Calculated properties

| Formula | Symmetry | System | Method | Result |
|---|---|---|---|---|
| Cu2VO3(AsO4) | Cm, #8 | - | r²SCAN+U | K_0 100 GPa |
| BaCu2Ga3 | P6/mmm, #191 | - | r²SCAN | imaginary part of the dielectric constant due to interband transitions at 3 eV 9.8; imaginary part of the dielectric constant due to interband transitions at 5 eV 6.8 |
| SrFePuO6 | P-31c | - | r²SCAN+U | magnetic moment per atom 0.67 μB per atom |
| ScAl3C3 | P6_3/mmc, #194 | magnesium substitutional on aluminum (MgAl), Wyckoff 4f, x = 1/3, y = 2/3, z = 0.63 | HSE | acceptor level (0/−1) above E_v 0.00 eV; acceptor level (0/−1) below E_c 0.74 eV |